Computed values

With G₀W₀@r²SCAN, with spin-orbit coupling where it matters, at 300 K, we obtain for K2TaNbO6 (R3m) an electron DOS effective mass (G0W0) of 1.18 mₑ.